crystal & symmetry & theory & remark & result \\
\hline
MnTiO3 (manganese titanate) & P-1 & r2SCAN+U & - & unit cell volume (10 atoms) 112.0 Å³; volume per atom 11.20 Å³ \\
AlSI & Pmn2_1 & PET-OMat-S+D3(BJ) (machine-learned potential) & - & unit cell volume 173.2 Å³; number of atoms in the cell 6; volume per atom 28.87 Å³ \\
Ba2CoKN & P4/mmm & PET-OMat-S (machine-learned potential) & - & unit cell volume (Z = 1) 138.3 Å³; volume per atom 27.65 Å³ \\
InSbSe2 & R-3m & revPBE0 & - & unit cell volume (hexagonal axes, Z = 3) 334.4 Å³; volume per atom 27.86 Å³ \\
YMn11Ge11O33(BO3) & P1 & HSE06 hybrid DFT & - & unit cell volume (Z = 1) 720.0 Å³; volume per atom 12.00 Å³ \\
Pb2CuO2Cl2 & I4/mmm & r2SCAN+rVV10 & - & unit cell volume 250.5 Å³; number of formula units Z 2 \\
Ru (ruthenium) & - & CHGNet 0.3.0 (machine-learned potential) & - & unit cell volume 27.92 Å³; number of atoms in the cell 2 \\
ordered Sn0.4375Ge0.4375Si0.125 & P3m1 & DFT (PBEsol) & - & unit cell volume (16 atoms) 438.1 Å³ \\
KCr4V3O12 & R-3 & PBE+U & - & unit cell volume (hexagonal axes) 634.2 Å³; number of formula units Z 3 \\
Mo2SiGe3 & Cm & r2SCAN meta-GGA & - & unit cell volume 175.4 Å³; number of formula units Z 2; volume per atom 14.61 Å³ \\
LaSbTe & P4/nmm & DFT (PBEsol) & - & unit cell volume 180.1 Å³; number of formula units Z 2 \\
Hf6NiSe2 & P-62m & r2SCAN meta-GGA & - & unit cell volume 168.1 Å³; number of atoms in the cell 9; volume per atom 18.67 Å³ \\
Hf2N2O & I4/mmm & DFT-LDA & - & unit cell volume 167.0 Å³; number of atoms in the cell 10 \\
Pt7Si4 & Imm2 & DFT (PBEsol) & - & unit cell volume (22 atoms) 319.5 Å³ \\
Ni8PdPt3Ir4O32 & Pmmm & r2SCAN meta-GGA & - & unit cell volume (Z = 1) 487.2 Å³ \\
ZnSiN2 (zinc silicon nitride) & R-3m & PET-OMat-S (machine-learned potential) & - & unit cell volume (hexagonal axes, Z = 3) 105.5 Å³; volume per atom 8.793 Å³ \\
Ca2ScRuO6 & Fm-3m & r2SCAN meta-GGA & not the ground state & unit cell volume 491.2 Å³; number of atoms in the cell 40; volume per atom 12.28 Å³ \\
RuTeSe & Pmn2_1 & DFT (PBEsol) & - & unit cell volume (Z = 2) 121.3 Å³ \\
Li2CaPb & Fm-3m & r2SCAN+rVV10 & - & unit cell volume 337.6 Å³; number of atoms in the cell 16; volume per atom 21.10 Å³ \\
LiGaVO4 & C2/c & PBE+U & - & unit cell volume 297.6 Å³; number of atoms in the cell 28 \\
CoSn2 (cobalt distannide) & I4/mcm & r2SCAN meta-GGA & - & unit cell volume 217.8 Å³; number of formula units Z 4 \\
Ca2CdP2 & Cmc2_1 & r2SCAN meta-GGA & - & unit cell volume (20 atoms) 475.0 Å³ \\
A15 Mo3Ga & Pm-3n & HSE06 hybrid DFT & - & unit cell volume (Z = 2) 118.2 Å³; volume per atom 14.77 Å³ \\
Li2MgBr4 & Pmn2_1 & r2SCAN meta-GGA & - & unit cell volume (Z = 2) 402.1 Å³; volume per atom 28.72 Å³ \\